{"compound": "Sb₃AsTe₆", "space_group": "P2₁/m", "system": "(103̄) surface", "method": "r2SCAN+rVV10", "specific surface energy [J/m2]": 0.2}
{"compound": "ordered Mg₀.₂₅Zn₀.₇₅O", "space_group": "P4̄3m", "system": "(211) surface", "method": "r2SCAN", "specific surface energy [J/m2]": 1.6}
{"compound": "CaMg₈Tc(CN₂)₁₀", "space_group": "P3̄m1", "system": "(011̄2) surface", "method": "r2SCAN", "specific surface energy [J/m2]": 0.8}
{"compound": "ordered CoAs₀.₅P₀.₅", "space_group": "P2₁/m", "system": "(011) surface", "method": "r2SCAN", "specific surface energy [J/m2]": 1.1}
{"compound": "RuSeTe", "space_group": "P213", "system": "(001) surface, 6.2 Å film", "method": "r2SCAN", "specific surface energy [J/m2]": 0.9}
{"compound": "ThGe", "space_group": "P6₃/mmc", "system": "(112̄0) surface", "method": "r2SCAN", "specific surface energy [J/m2]": 0.9}
{"compound": "SrMg₂InSn", "space_group": "I4mm", "system": "(100) surface, d_slab = 4.7 Å", "method": "HSE06", "remark": "doubtful: it includes the strain energy of another functional's geometry", "specific surface energy [J/m2]": 0.8}
{"compound": "Y5AsS4", "space_group": "Immm", "system": "(103) surface", "method": "r2SCAN", "specific surface energy [J/m2]": 0.9}